At the r2SCAN+rVV10 level, a (011)-oriented surface of scandium thiophosphate (ScPS4) (space group P-1, No. 2) (S termination above S, P and Sc) shows a computed surface bandgap E_g of 1.99 eV. At the r2SCAN meta-GGA level, the (10-17) surface of SrZrN2 (space group R-3m) (ending in half a plane of Sr over N) shows a computed surface bandgap E_g of 0.63 eV.